Na2ClBr (R-3m)
functional: PET-OMAD-S (machine-learned potential)
unit cell volume (hexagonal axes): 288.8 Å³
number of formula units Z: 3

Rb2PdCl4 (I4/mmm)
functional: r2SCAN
unit cell volume: 399.8 Å³
number of atoms in the cell: 14

ScHf2Pt3 (Pmmn)
functional: r2SCAN
unit cell volume (Z = 2): 222.8 Å³

Gd3Fe2Pt5Sb4 (C2/m)
functional: PBE+U
unit cell volume (28 atoms): 568.4 Å³

Hg2SnCl2 (R-3m)
functional: r²SCAN+rVV10
unit cell volume (hexagonal axes): 475.7 Å³
number of atoms in the cell: 15

GdCoC2 (Cc)
functional: PBEsol
unit cell volume (Z = 4): 191.0 Å³
volume per atom: 11.94 Å³

BaPtSi (P213)
functional: r2SCAN
unit cell volume (12 atoms): 297.5 Å³

CdHg3SeS3 (R3m)
functional: PET-MAD-S 1.6 (machine-learned potential)
unit cell volume (hexagonal axes): 643.8 Å³
number of atoms in the cell: 24

zinc-blende cadmium(II) telluride
functional: WC
unit cell volume: 271.4 Å³
number of formula units Z: 4

zinc tin trioxide (R-3c)
functional: MACE-MPA-0 (machine-learned potential)
unit cell volume (hexagonal axes): 356.9 Å³
number of atoms in the cell: 30

Au3Cu2 (Immm)
functional: PBEsol
unit cell volume (10 atoms): 148.1 Å³
volume per atom: 14.81 Å³

Zr2Zn3Al3 (Pmmm)
functional: r2SCAN
unit cell volume: 132.8 Å³
number of atoms in the cell: 8